{"compound": "Ta10Ga6N", "space_group": "P-31m, no. 162", "method": "r2SCAN meta-GGA", "plasma frequency [eV]": 2.89, "root-mean-square Fermi velocity [×10⁵ m/s]": 4.03, "resistivity–mean free path product (ρλ) [×10⁻¹⁶ Ω m²]": 26.0, "min. plasma freq. [eV]": 1.91, "maximum Drude plasma frequency [eV]": 4.22, "resistivity–mean free path product along the best axis [×10⁻¹⁶ Ω m²]": 13.0}